{"compound": "Hf2TiNi2", "space_group": "P4/mbm, no. 127", "method": "r²SCAN", "reflectance (450 nm) [%]": 45, "reflectance (550 nm) [%]": 55, "reflectance (633 nm) [%]": 57, "reflectance (650 nm) [%]": 57}
{"compound": "OsS2", "space_group": "Pa-3", "system": "temperature: 300", "method": "Boltzmann equation in PET-MAD, on a structure that the potential relaxed and DFT didn't", "mean lattice thermal conductivity at 300 K by the Boltzmann equation in a learned potential [W/(m K)]": 30.80, "lattice thermal conductivity in its best direction at 300 K by the Boltzmann equation in a learned potential [W/(m K)]": 30.80, "lattice thermal conductivity in its worst direction at 300 K by the Boltzmann equation in a learned potential [W/(m K)]": 30.80, "ratio of the best direction's lattice thermal conductivity to the worst's at 300 K by the Boltzmann equation in a learned potential": 1.00, "mean lattice thermal conductivity with one isotope of each element at 300 K by the Boltzmann equation in a learned potential [W/(m K)]": 32.27, "mean width of the phonons, as a share of their frequency, at 300 K by the Boltzmann equation in a learned potential [%]": 0.48}
{"compound": "Lu4Hf3O12", "space_group": "P-1, no. 2", "method": "r²SCAN", "distance to the next valence band [eV]": 0.00}
{"compound": "Pd7Se4(100) [P2_12_12]/copper cadmium tin sulfide (103) [I-42m] interface", "method": "r²SCAN+rVV10", "remark": "this method failed a lab check: work of separation", "work of separation [J/m²]": 1.43}
{"compound": "tin telluride", "space_group": "Pnma, no. 62", "system": "Nd substituting for Sn", "method": "r²SCAN+rVV10 with HSE06 band edges", "remark": "4f levels left out", "transition level above valence band (+1/0) [eV]": 0.46, "transition level below conduction band (+1/0) [eV]": 0.00}
{"compound": "NbO2 (niobium(IV) oxide)", "space_group": "P2_1/c, no. 14", "method": "GW (G₀W₀@r²SCAN)", "theoretical band gap [eV]": 0.90, "experiment": "NbO2 (I41/a): band gap = 0.88 eV"}
{"compound": "thorium monoselenide (100) [Fm-3m]/yttrium disilicate (110) [C2/m] interface", "method": "r²SCAN+rVV10", "shortest distance across [Å]": 2.44, "interface dipole [eV]": 0.10}
{"compound": "GaCmO3", "space_group": "Pnma", "method": "HSE06", "theoretical least direct gap [eV]": 4.94, "theoretical band gap with spin-orbit coupling [eV]": 4.37}
{"compound": "ScInS3", "space_group": "Cmc2_1, no. 36", "system": "electrons", "method": "r²SCAN+SOC", "Seebeck coefficient at 600 K (doping 1e+18 per cm³) [μV/K]": -731, "Seebeck coefficient at 600 K (doping 1e+19 per cm³) [μV/K]": -533, "Seebeck coefficient at 600 K (doping 1e+20 per cm³) [μV/K]": -336, "Seebeck coefficient at 600 K (doping 1e+21 per cm³) [μV/K]": -147}
{"compound": "inverse spinel magnesium gallium oxide", "space_group": "Imma, no. 74", "method": "r²SCAN+rVV10", "net moment [μB/atom]": 0.00}
{"compound": "ordered Hg0.25Zn0.75S0.5Se0.5", "space_group": "Pm, no. 6", "system": "[100] axis strained uniaxially by +1%", "method": "SOGGA", "energy relative to the unstrained cell [meV/atom]": 0.638, "uniaxial stress, positive in tension [GPa]": 0.995}
{"compound": "Ti3InGaB4", "space_group": "Pmn2_1, no. 31", "method": "PBEsol", "energy of formation [eV/atom]": -0.81}
{"compound": "Fm-3m Pt(111) on P42/mmc PtS(101)", "method": "r²SCAN+rVV10", "shortest distance across [Å]": 2.23, "interface dipole [eV]": 0.624}
{"compound": "Nd4O4Se3", "space_group": "Amm2", "method": "r²SCAN", "bulk over shear modulus": 2.54, "longitudinal sound speed [km/s]": 4.51, "transverse sound speed [km/s]": 2.29, "mean sound speed [km/s]": 2.57, "Debye temperature [K]": 281, "minimum lattice thermal conductivity [W/(m K)]": 0.68}
{"compound": "AuSn3As", "space_group": "C2/m, no. 12", "method": "r²SCAN+rVV10", "unscreened plasma energy of free electrons [eV]": 3.96, "least unscreened plasma energy over polarisations [eV]": 2.70, "lowest plasmon [eV]": 13.01, "plasmonic quality −ε1/ε2 at 633 nm": 0.04, "sunlight absorbed by an opaque piece [%]": 42, "daylight through a 10 nm film [%]": 22}
{"compound": "Na6VO4(O2)2", "space_group": "P2_1/m, no. 11", "method": "HSE06", "theoretical least direct gap [eV]": 1.13, "density [g/cm³]": 2.46, "energy above competing phases [meV/atom]": 65}
{"compound": "SrEr2S4", "space_group": "Pnma, no. 62", "method": "r²SCAN", "electrons per atom (filled shells, Er 5d)": 1.8, "electrons per atom (filled shells, S 3p)": 4.9, "band centre from the valence band top (filled shells, S 3p) [eV]": -1.86}
{"compound": "LaAl(BO3)2", "space_group": "R-3, no. 148", "system": "holes", "method": "HSE06+SOC", "Seebeck coefficient at 300 K (doping 1e+18 per cm³) [μV/K]": 799, "Seebeck coefficient at 300 K (doping 1e+19 per cm³) [μV/K]": 600, "Seebeck coefficient at 300 K (doping 1e+20 per cm³) [μV/K]": 403, "Seebeck coefficient at 300 K (doping 1e+21 per cm³) [μV/K]": 209}
{"compound": "V4Mo3Sn", "space_group": "P4/mmm, no. 123", "method": "r²SCAN", "volume [Å³/atom]": 15.0}
{"compound": "Sr6MgRu2O12", "space_group": "C2/m", "method": "r²SCAN", "largest spin moment within a sphere [μB]": 1.40}
{"compound": "KHI2", "space_group": "C2/c, no. 15", "method": "r²SCAN+rVV10", "theoretical band gap [eV]": 4.22}
{"compound": "ordered Ba0.5Ca0.5Au2", "space_group": "P6/mmm, no. 191", "method": "r²SCAN", "interband ε2 (3 eV)": 6.7, "interband ε2 (5 eV)": 5.3}
{"compound": "Nb4C3P", "space_group": "P63/mmc", "method": "r²SCAN", "colour CIELAB (L*)": 83, "colour CIELAB (a*)": -1, "colour CIELAB (b*)": 10, "colour CIELAB (C*)": 10}
{"compound": "Rb2Na2HgAs2", "space_group": "R-3m, no. 166", "method": "r²SCAN+rVV10 shifted to the HSE06 gap", "theoretical onset above band gap [eV]": 0.59, "onset of direct absorption at 10 per μm [eV]": 2.54, "efficiency of an ideal solar cell 0.5 μm thick by direct absorption [%]": 19.5}
{"compound": "KGaSe2", "space_group": "I-4m2, no. 119", "method": "r²SCAN+rVV10", "volume [Å³/atom]": 25.7}
{"compound": "CuInF6", "space_group": "R-3, no. 148", "method": "r²SCAN", "net moment [μB/atom]": 0.00}
{"compound": "cotunnite strontium difluoride", "method": "r²SCAN", "shear modulus (Hill average) [GPa]": 30.06, "Young's modulus (Hill average) [GPa]": 79.60, "Poisson's ratio (Hill average)": 0.324, "longitudinal speed of sound in a polycrystal [km/s]": 4.944, "transverse speed of sound in a polycrystal [km/s]": 2.522, "experiment": "SrF2 (Fm-3m): shear modulus = 35 GPa, Young's modulus = 89 GPa; SrF2 (cubic, Fm-3m): Poisson's ratio = 0.29 (293 K, polycrystal average from single-crystal data); SrF2 (fluorite, Fm-3m): longitudinal speed of sound = 5.248 km/s (295 K, Hill average of single-crystal constants, ultrasonic pulse), transverse speed of sound = 2.84 km/s (polycrystal)"}
{"compound": "Hf6PdTe2", "space_group": "P-62m, no. 189", "method": "r²SCAN", "interband ε2 (3 eV)": 15, "interband ε2 (5 eV)": 9.4}
{"compound": "K2LiMn(CO3)(PO4)", "space_group": "P2_1/m, no. 11", "method": "r²SCAN+U", "electrons per atom (filled shells, P 3p)": 1.1, "band centre from the valence band top (filled shells, P 3p) [eV]": -5.47, "electrons per atom (filled shells, O 2p)": 5.0, "band centre from the valence band top (filled shells, O 2p) [eV]": -3.60}
{"compound": "TiCrMnAl", "space_group": "F-43m, no. 216", "method": "MACE-MPA-0 (machine-learned potential)", "lowest optical phonon at the zone centre (negative if imaginary) [cm⁻¹]": 201.9}
{"compound": "CaCu2O3", "space_group": "Pmmn, no. 59", "method": "r²SCAN shifted to the HSE06 gap", "theoretical onset above band gap [eV]": 0.22, "onset of direct absorption at 10 per μm [eV]": 3.52, "direct absorption at 589 nm [per μm]": 0.00, "efficiency of an ideal solar cell 0.5 μm thick by direct absorption [%]": 1.2}
{"compound": "Ni7Zn6Ge2", "space_group": "Fd-3m", "method": "r²SCAN", "shear modulus [GPa]": 57.9, "Young's modulus [GPa]": 155, "Poisson ratio": 0.34, "density [g/cm³]": 8.58, "hydrostatic bulk modulus [GPa]": 159, "universal anisotropy index": 2.0, "experiment": "density = 8.35 g/cm³ (filled Ni2Ti type, X-ray density, X-ray diffraction)"}